DFT results

| Crystal | Space group | Case | Theory | Result | lab value |
|---|---|---|---|---|---|
| BaCuScS3 | Cmcm | temperature: 300 | self-consistent phonons (a learned potential corrected by r2SCAN, on DFT's structure as the potential relaxed it when warm) | SCPH vibrational entropy S_vib at room temperature (r2SCAN-corrected potential) 190.8 J/(mol K); SCPH stabilisation temperature with a machine-learned force field corrected to the r2SCAN level 0.0 K; σ^A (300 K, SCPH, r2SCAN-corrected MLIP, no zero-point motion) 0.26 | - |
| double perovskite barium magnesium tungstate (Ba2MgWO6) | - | temperature: 300 | self-consistent phonons (a learned potential corrected by r2SCAN, on DFT's structure as the potential relaxed it when warm) | SCPH vibrational entropy S_vib at room temperature (r2SCAN-corrected potential) 218 J/(mol K); SCPH stabilisation temperature with a machine-learned force field corrected to the r2SCAN level 0.0 K | - |
| KYTe2 | R-3m | temperature: 300 | self-consistent phonons (a learned potential corrected by r2SCAN+rVV10, on DFT's structure as the potential relaxed it when warm) | SCPH vibrational entropy S_vib at room temperature (r2SCAN-corrected potential) 172.0 J/(mol K); SCPH stabilisation temperature with a machine-learned force field corrected to the r2SCAN level 0.0 K | - |
| SrAlGeH | P3m1, no. 156 | temperature: 300 | self-consistent phonons (a learned potential corrected by r2SCAN, on DFT's structure as the potential relaxed it when warm) | SCPH vibrational entropy S_vib at room temperature (r2SCAN-corrected potential) 101.6 J/(mol K); SCPH stabilisation temperature with a machine-learned force field corrected to the r2SCAN level 0.0 K | - |
| Sc2Te3 | R-3c | temperature: 300 | self-consistent phonons (a learned potential corrected by r2SCAN, on DFT's structure as the potential relaxed it when warm) | SCPH vibrational entropy S_vib at room temperature (r2SCAN-corrected potential) 201.5 J/(mol K); SCPH stabilisation temperature with a machine-learned force field corrected to the r2SCAN level 0.0 K | - |
| sulvanite-type copper vanadium selenide (Cu3VSe4) | - | temperature: 300 | self-consistent phonons (a learned potential corrected by r2SCAN, on DFT's structure as the potential relaxed it when warm) | SCPH vibrational entropy S_vib at room temperature (r2SCAN-corrected potential) 272.0 J/(mol K); SCPH stabilisation temperature with a machine-learned force field corrected to the r2SCAN level 0.0 K; σ^A (300 K, SCPH, r2SCAN-corrected MLIP, no zero-point motion) 0.23 | - |
| MgBe₂Cl₆ | C2/c, no. 15 | temperature: 300 | self-consistent phonons (a learned potential corrected by r2SCAN+rVV10, on DFT's structure as the potential relaxed it when warm) | SCPH vibrational entropy S_vib at room temperature (r2SCAN-corrected potential) 237.6 J/(mol K); SCPH stabilisation temperature with a machine-learned force field corrected to the r2SCAN level 0.0 K; σ^A (300 K, SCPH, r2SCAN-corrected MLIP, no zero-point motion) 0.26 | - |
| cubic perovskite CsCdBr3 | Pm-3m | temperature: 300 | self-consistent phonons (a learned potential corrected by r2SCAN, on DFT's structure as the potential relaxed it when warm) | SCPH vibrational entropy S_vib at room temperature (r2SCAN-corrected potential) 266.0 J/(mol K); SCPH stabilisation temperature with a machine-learned force field corrected to the r2SCAN level 30 K | - |
| scheelite-type barium tungstate (BaWO4) | I4₁/a, no. 88 | temperature: 300 | self-consistent phonons (a learned potential corrected by r2SCAN, on DFT's structure as the potential relaxed it when warm) | SCPH vibrational entropy S_vib at room temperature (r2SCAN-corrected potential) 151.8 J/(mol K); SCPH stabilisation temperature with a machine-learned force field corrected to the r2SCAN level 0.0 K | standard entropy 152 J/(mol K) (tetragonal) |
| LiAgBr₂ | P4/mmm, no. 123 | temperature: 300 | self-consistent phonons (a learned potential corrected by r2SCAN, on DFT's structure as the potential relaxed it when warm) | SCPH vibrational entropy S_vib at room temperature (r2SCAN-corrected potential) 182.0 J/(mol K); SCPH stabilisation temperature with a machine-learned force field corrected to the r2SCAN level 0.0 K | - |
| CaZn₂As₂ | P3̄m1, no. 164 | temperature: 300 | self-consistent phonons (a learned potential corrected by r2SCAN, on DFT's structure as the potential relaxed it when warm) | SCPH vibrational entropy S_vib at room temperature (r2SCAN-corrected potential) 178.0 J/(mol K); SCPH stabilisation temperature with a machine-learned force field corrected to the r2SCAN level 0.0 K | - |
| Cs₂LaIO₆ | Fm3̄m, no. 225 | temperature: 300 | self-consistent phonons (a learned potential corrected by r2SCAN, on DFT's structure as the potential relaxed it when warm) | SCPH vibrational entropy S_vib at room temperature (r2SCAN-corrected potential) 247 J/(mol K); SCPH stabilisation temperature with a machine-learned force field corrected to the r2SCAN level 0.0 K | - |